First-principles data

Cu2 Sc1 Si2 (space group #139)
functional: PET-OMAD-S (machine-learned potential)
unit cell volume (10 atoms): 142.7 Å³